First-principles data

rhombohedral H$_2$HfSe [R3m] by BLYP (remark: doubtful) → average electronic part of the relative permittivity 14.40, long-wavelength refractive index n$_∞$ averaged over polarisation directions 3.795
orthorhombic La$_2$OS$_2$ [Ibam] by DFT (r2SCAN) → average electronic part of the relative permittivity 5.838, long-wavelength refractive index n$_∞$ averaged over polarisation directions 2.416
rhombohedral Br$_6$KNaPbSn [R3] by DFT (r2SCAN) → average electronic part of the relative permittivity 4.009, long-wavelength refractive index n$_∞$ averaged over polarisation directions 2.002
tetragonal magnesium gallium selenide (MgGa$_2$Se$_4$) [P$\bar{4}$2m] by DFT-PBEsol (remark: doubtful) → average electronic part of the relative permittivity 6.998, long-wavelength refractive index n$_∞$ averaged over polarisation directions 2.645
K3AlP2 [Ibam], +2.4% biaxial strain in the (001) plane by DFT-PBEsol (remark: doubtful) → average electronic part of the relative permittivity 6.088, long-wavelength refractive index n$_∞$ averaged over polarisation directions 2.467
K2CdThTe2S2 [P2/m] by EV93 → average electronic part of the relative permittivity 5.280, long-wavelength refractive index n$_∞$ averaged over polarisation directions 2.298
cubic GeO$_8$Sr$_6$ [Fm$\bar{3}$m] by DFT (r2SCAN) → average electronic part of the relative permittivity 3.425, long-wavelength refractive index n$_∞$ averaged over polarisation directions 1.851, birefringence (n$_e$ − n$_o$) 0.000
tetragonal BeCd$_2$Se$_4$Zn [P$\bar{4}$2m] by DFT (LDA) (remark: doubtful) → average electronic part of the relative permittivity 7.536, long-wavelength refractive index n$_∞$ averaged over polarisation directions 2.745